Simulation summary

ordered In$_{0.5}$Ga$_{0.5}$Sb in P3m1, trigonal by PET-MAD-S 1.6+D3(BJ) (machine-learned potential) → volume of the unit cell 125.7 Å³, number of atoms in the cell 4
Au3Al5 in Pmmm by MACE-MPA-0 (machine-learned potential) → volume of the unit cell (Z = 1) 131.3 Å³